DFT results

Crystal, Space group, Case, Functional, Remark, Result, measured
monoclinic In2S8Ti3, No. 12, -, DFT (r2SCAN), -, atomic volume 21.4 Å3/atom, -
tetragonal AgPd, No. 141, -, DFT (r2SCAN), -, formation energy per atom -0.07 eV per atom, -
γ-germanium selenide, -, -, r²SCAN+rVV10, -, square root of the per-axis mean-square displacement (MSD) of Ge at 0 K 0.047 Å; square root of the per-axis mean-square displacement (MSD) of Se at 0 K 0.045 Å, -
Y5Sb4Se, I4/mmm, 121Sb Mössbauer spectrum, r²SCAN+rVV10, -, average isomer shift relative to InSb 1.55 mm/s, -
tetragonal B2MnRu5Zr2, No. 127, -, r²SCAN + SOC, -, spin magnetization μ₀M 0.22 T, -
monoclinic gadolinium tungstate, No. 15, -, DFT (r2SCAN), -, E above hull 0.0 meV per atom; cohesive energy E_c 6.72 eV per atom; volumetric mass density 7.44 g/cm³; ΔE_f with SOC -2.826 eV per atom, "density = 7470 kg/m³, formation enthalpy = -2.809 eV/atom (298 K)"
Sn2S3Se, P-1, -1.2% biaxial strain in the (001) plane, rev-vdW-DF2, doubtful, conduction-band effective mass 0.35 m₀, -
cubic ordered Mg0.25Cd0.75S, No. 215, -, DFT (r2SCAN), -, Kurtz–Perry effective second-harmonic generation coefficient d_KP 7.92 pm/V; largest second-harmonic generation d coefficient for all-parallel polarisations 10.8 pm/V; n 2.224; Miller's delta 0.129 pm/V, -
trigonal Li2Nb2Se3Te, No. 156, -, r²SCAN0+SOC, -, atomic volume 19.0 Å3/atom, -
monoclinic Li2Se3Sn, No. 9, -, DFT (r2SCAN), -, Kurtz–Perry effective second-harmonic generation coefficient d_KP 13.6 pm/V; largest second-harmonic generation d coefficient for all-parallel polarisations 31.1 pm/V; Miller's delta 0.183 pm/V, -
rutile germanium dioxide, No. 136, Si dopant on a Ge site, r²SCAN with HSE06 band edges, -, zero-phonon energy for electron capture at a centre of charge +1 3.52 eV; relaxation energy for electron capture in charge state +1 0.79 eV; mean energy of the phonons coupled to electron capture by a center of charge +1 74 meV; lower bound to the Huang-Rhys S factor for electron capture at a centre in charge state +1 10.6; classical nonradiative multiphonon (NMP) barrier for electron capture in charge state +1 2.35 eV; luminescence band maximum for radiative capture of an electron by the defect with charge +1 2.73 eV, -
monoclinic potassium selenocyanate, No. 14, -, r²SCAN+rVV10, -, average net Bader charge per K atom 0.86 e; average net Bader charge per C atom 0.69 e; average net Bader charge per N atom -1.42 e; average net Bader charge per Se atom -0.12 e, -
(110) monoclinic AlGa2InO6 surface, No. 15, "O-terminated, with In beneath, from the bulk band edges", hybrid DFT (HSE06), -, conduction band minimum below the vacuum level 4.05 eV, -
monoclinic La3Ni2Zn, No. 14, -, DFT (r2SCAN), -, Zn 3d orbital occupancy per atom 9.9; centroid of the occupied Zn 3d PDOS (E_F = 0) -7.23 eV, -
monoclinic F6KRb2Y, No. 14, electron transport, HSE06 + SOC, -, Seebeck coefficient at 300 K and a carrier concentration of 1e+18 cm⁻³ -413 μV/K; Seebeck coefficient at 300 K and a carrier concentration of 1e+19 cm⁻³ -222 μV/K; Seebeck coefficient at 300 K and a carrier concentration of 1e+20 cm⁻³ -73 μV/K, -
In2CuSn, Fm-3m, at 4 GPa, DFT (PBEsol), -, atomic volume 20.8 Å3/atom, -